DFT results

Calculations on cubic LiCu intermetallic [Fd3̄m] with r2SCAN yield a unit cell volume of 200.2 Å³, a number of formula units Z of 8 and a volume per atom of 12.51 Å³.
Calculations on rhombohedral ordered In₀.₅Ga₁.₅O₃ [R3] with LDA yield a unit cell volume (hexagonal axes, 30 atoms) of 304.2 Å³.
With MACE-MPA-0 (machine-learned potential), we obtain for orthorhombic LaNiIn₂ intermetallic [Cmmm] a unit cell volume (Z = 4) of 387.9 Å³ and a volume per atom of 24.24 Å³.
Calculations on rhombohedral GeBiSbS₄ [R3m] with LDA yield a unit cell volume (hexagonal axes) of 464.7 Å³ and a number of formula units Z of 3.
With r2SCAN+rVV10, we obtain for PbSc2S4 [Pnma] a unit cell volume (Z = 4) of 599.8 Å³.
Calculations on monoclinic VNi₃Si₄ (vanadium nickel silicide) [Pm] with PBEsol yield a unit cell volume of 96.81 Å³, a number of atoms in the cell of 8 and a volume per atom of 12.10 Å³.
Calculations on orthorhombic La₂FeB₁₀ (lanthanum iron boride) [Pbam] with r2SCAN yield a unit cell volume (Z = 2) of 273.3 Å³ and a volume per atom of 10.51 Å³.
With r2SCAN, we obtain for orthorhombic CaYAu₂In₄ intermetallic [Amm2] a unit cell volume of 370.1 Å³ and a number of atoms in the cell of 16.